Within DFT (r2SCAN), RhPt3Cu2 (space group P4/mmm) is found to have an E_hull of 26 meV per atom, a cohesion energy of 5.16 eV per atom, a N(E_F) of 0.80 per eV per atom, an unrenormalized Sommerfeld coefficient γ_0 of 11.40 mJ/(mol K²), a calculated density of 16.27 g/cm^3 and a formation energy per atom including spin-orbit coupling of -0.106 eV per atom.
Within DFT (r2SCAN), Ti3IrCu2 (space group Cmmm) is found to have an E_hull of 53 meV per atom, a cohesion energy of 5.23 eV per atom, a N(E_F) of 0.74 per eV per atom, an unrenormalized Sommerfeld coefficient γ_0 of 10.44 mJ/(mol K²), a calculated density of 8.87 g/cm^3 and a formation energy per atom including spin-orbit coupling of -0.401 eV per atom.
Within DFT (r2SCAN), Fe2NiGaN (space group P4/mmm) is found to have an E_hull of 152 meV per atom, a cohesion energy of 4.48 eV per atom, a N(E_F) of 0.19 per eV per atom, an unrenormalized Sommerfeld coefficient γ_0 of 2.20 mJ/(mol K²) and a calculated density of 7.75 g/cm^3.
Within DFT (PBEsol), Mo2RhNi (space group Pmmm) is found to have a lowest zone-center optical phonon frequency (negative if imaginary) of 131.1 cm-1, a mean linear expansion coefficient α at 300 K of 7.527 10⁻⁶/K, a mode-averaged Grüneisen parameter at T = 300 K of 2.146, a C_p(300 K) of 97.16 J/(mol K) and a S(298.15 K) of 123.52 J/(mol K).
Within DFT (r2SCAN), Hf4In2CN (space group P-3m1) is found to have an E_hull of 3 meV per atom, a cohesion energy of 6.31 eV per atom, a N(E_F) of 0.39 per eV per atom, an unrenormalized Sommerfeld coefficient γ_0 of 7.36 mJ/(mol K²), a calculated density of 11.73 g/cm^3 and a formation energy per atom including spin-orbit coupling of -0.977 eV per atom.
Sc4NiRh2Zn (space group R-3m) was studied in DFT (r2SCAN), where its E_hull equals 30 meV per atom, its cohesion energy equals 4.87 eV per atom, its N(E_F) equals 0.56 per eV per atom, its unrenormalized Sommerfeld coefficient γ_0 equals 10.56 mJ/(mol K²) and its calculated density equals 6.29 g/cm^3.
KPb2OsO6 (space group P21/c) was studied in DFT (r2SCAN), where its E_hull equals 16 meV per atom, its cohesion energy equals 4.49 eV per atom, its N(E_F) equals 0.17 per eV per atom, its unrenormalized Sommerfeld coefficient γ_0 equals 4.0 mJ/(mol K²), its calculated density equals 7.92 g/cm^3 and its formation energy per atom including spin-orbit coupling equals -1.269 eV per atom.
Within DFT (r2SCAN), MgSnP2 (space group I-42d) is found to have a mean linear expansion coefficient α at 300 K of 4.021 10⁻⁶/K, a mode-averaged Grüneisen parameter at T = 300 K of 0.520, a C_p(300 K) of 88.52 J/(mol K) and a S(298.15 K) of 111.28 J/(mol K).